DFT results

Compound & Space group & Theory & Result \\
\hline
ZnPb4Te2Se3 & Cm, No. 8 & PET-OMat-S (machine-learned potential) & unit cell volume (Z = 2) 622.7 Å³; volume per atom 31.14 Å³ \\
CsDySb2TeSe4 & Pnma & r2SCAN+rVV10 & cell volume V 1148 Å³; number of formula units Z 4 \\
Sc3Se2S2 & C2/m, No. 12 & HISS+SOC & unit-cell volume 295.5 Å³; number of formula units Z 2 \\
Ca2V2O7 (calcium pyrovanadate) & Ima2, No. 46 & DFT-r2SCAN & conventional cell volume (Z = 4) 511.3 Å³; volume per atom 11.62 Å³ \\
GaNbO4 & P21212 & PET-OMAD-S (machine-learned potential) & cell volume (Z = 2) 128.8 Å³ \\
half-Heusler ScPdBi & - & MS-B86bl & conventional cell volume 272.5 Å³; number of atoms in the cell 12 \\
tetragonal indium monotelluride & I4/mcm, No. 140 & DFT-PBE & unit-cell volume 538.9 Å³; number of formula units Z 8 \\
Ga3PAs2 & I-4m2 & DFT-r2SCAN & cell volume V (Z = 2) 262.8 Å³; volume per atom 21.90 Å³ \\
MgCd3O4 & Pm-3m, No. 221 & DFT-PBEsol & volume of the unit cell 99.02 Å³; number of formula units Z 1; volume per atom 12.38 Å³ \\
BaIn2Te4 & Cccm & DFT-HSE06 & unit cell volume (Z = 4) 1087 Å³ \\
TiNbSiGe & Pmmm, No. 47 & PET-OMat-S (machine-learned potential) & volume of the conventional unit cell 129.2 Å³; number of formula units Z 2; volume per atom 16.16 Å³ \\
Zn2C & Fm-3m, No. 225 & PBE+D3(BJ) & cell volume V 136.1 Å³; number of formula units Z 4; volume per atom 11.34 Å³ \\